- C4H10S (space group P1): r2SCAN+D3(BJ) cell volume V 265.0 Å³, number of atoms in the cell 30
- olivine-type Tm2ZnS4: revPBE+D3 unit cell volume (Z = 4) 628.9 Å³
- Mg4SiGeO8 (space group I-4): rigid-ion Morse (force field) cell volume V 336.2 Å³, number of formula units Z 2
- SiC (space group P-6m2): DFT-PBE unit cell volume (Z = 1) 42.86 Å³
- Tl2AlF5 (space group P4/mmm): DFT (r2SCAN) cell volume V (8 atoms) 145.4 Å³, volume per atom 18.17 Å³
- IrPd2NiSi4 (space group Pm): MACE-MPA-0 (machine-learned potential) cell volume (8 atoms) 112.5 Å³
- Ba4Sb3 (space group I-43d): r2SCAN+rVV10 volume of the unit cell 1139 Å³, number of atoms in the cell 28
- ZrTaSi (space group Fmmm): DFT-PBEsol unit cell volume 409.7 Å³, number of formula units Z 8
- Hf3N2 (space group C2/m): r2SCAN+D3(BJ) unit cell volume 137.3 Å³, number of formula units Z 2
- MgScHf2N (space group P4/mmm): DFT-PBEsol conventional cell volume (5 atoms) 87.06 Å³
- CuGaC (space group F-43m): DFT (r2SCAN) cell volume V (12 atoms) 132.6 Å³
- PdSBr2 (space group P-1): HSE06+D3 conventional cell volume (8 atoms) 195.6 Å³, volume per atom 24.45 Å³
- In2Ga3P3Sb2 (space group R3m): DFT (r2SCAN) unit cell volume (hexagonal axes) 774.5 Å³, number of formula units Z 3
- HfAgGa (space group P-6m2): DFT (LDA) volume of the unit cell 50.70 Å³, number of formula units Z 1
- MgYAg2 (space group Fm-3m): DFT-PBEsol cell volume (16 atoms) 327.7 Å³, volume per atom 20.48 Å³
- Y4ScAl5 (space group P4/mmm): hybrid DFT (HSE06) cell volume V 224.2 Å³, number of atoms in the cell 10
- NaZn2Ga2 (space group I4/mmm): DFT (LDA) unit cell volume 175.5 Å³, number of atoms in the cell 10
- Ca3Bi2O7 (space group Cmc21): DFT (r2SCAN) unit cell volume (48 atoms) 708.5 Å³
- Sr3SnN (space group Pm-3m): DFT (r2SCAN) unit cell volume (5 atoms) 143.5 Å³, volume per atom 28.70 Å³
- SbGa3Se4Te2 (space group Cm): DFT (r2SCAN) conventional cell volume 600.3 Å³, number of formula units Z 2
- CoNiMn2 (space group P4/mmm): DFT-PBEsol volume of the conventional unit cell 46.05 Å³, number of formula units Z 1, volume per atom 11.51 Å³
- GdCoAl2 (space group Cmcm): DFT (r2SCAN) cell volume 285.3 Å³, number of atoms in the cell 16
- Ga5P4As (space group I-4m2): DFT-PBEsol unit cell volume 411.4 Å³, number of formula units Z 2
- Fr2AgAuCl6 (space group I4/mmm): hybrid DFT (HSE06) cell volume 658.0 Å³, number of atoms in the cell 20
- Cd3Se2Te (space group P3m1): MS-B86bl unit-cell volume 188.7 Å³, number of formula units Z 1, volume per atom 31.46 Å³
- ferrite (Fe): DFT-PBE volume of the conventional unit cell 22.84 Å³, number of atoms in the cell 2
- In7GaP2As6 (space group Pmm2): DFT (r2SCAN) volume of the conventional unit cell 432.8 Å³, number of formula units Z 1, volume per atom 27.05 Å³
- La10Pb3Sb3 (space group P-62m): r2SCAN+rVV10 unit cell volume (Z = 1) 541.0 Å³
- SrV2O6 (space group C2/m): DFT (r2SCAN) cell volume V (Z = 2) 235.8 Å³, volume per atom 13.10 Å³
- Sr3Cu2O4F2 (space group I4/mmm): DFT (r2SCAN) unit cell volume (Z = 2) 302.7 Å³
- AuCd (space group P63/mmc): PBE+D3(BJ) unit cell volume 87.83 Å³, number of atoms in the cell 4
- Sr2(BH4)3Br (space group Cmcm): DFT (r2SCAN) cell volume V (72 atoms) 898.6 Å³